DFT results

Task: estimate the r2SCAN result for TiAl2 (space group Cmmm).
Answer: longest distance from Al to its first shell of neighbours 2.884 Å

Task: estimate the r2SCAN result for orthorhombic GaAl3N3P (space group Amm2, orthorhombic) (at 1.5 GPa).
Answer: longest distance from Al to its first shell of neighbours 2.017 Å and change in volume -0.935 %